Computed values

formula, symmetry, case, functional, result
tetragonal yttrium oxytungstate, P4_2/mnm, at a temperature of 600 K, r²SCAN, lattice thermal conductivity 3.7 W/(m K); isotopically pure lattice thermal conductivity 3.7 W/(m K); lattice thermal conductivity in 100 nm grains 3.1 W/(m K); lattice thermal diffusivity 1.3 mm²/s; isochoric heat capacity 2.85 MJ/(m³ K); heat capacity weighted anharmonic linewidth percent of frequency 6.1
Li2B2S5, Cmcm, at 300 K, r²SCAN, lattice thermal conductivity 2.3 W/(m K); isotopically pure lattice thermal conductivity 2.3 W/(m K); lattice thermal conductivity in 100 nm grains 1.8 W/(m K); lattice thermal diffusivity 1.4 mm²/s; isochoric heat capacity 1.62 MJ/(m³ K)
orthorhombic barium palladium sulfide (BaPdS2), Cmcm, at a temperature of 300 K, r2SCAN+rVV10, lattice thermal conductivity (a) 1.9 W/(m K); lattice thermal conductivity (b) 1.9 W/(m K); lattice thermal conductivity (c) 2.9 W/(m K)
hexagonal sodium rhenium oxide (Na2ReO3), P6_3/mcm, at a temperature of 300 K, r²SCAN, lattice thermal conductivity (a) 3.4 W/(m K); lattice thermal conductivity (b) 3.4 W/(m K); lattice thermal conductivity (c) 2.8 W/(m K)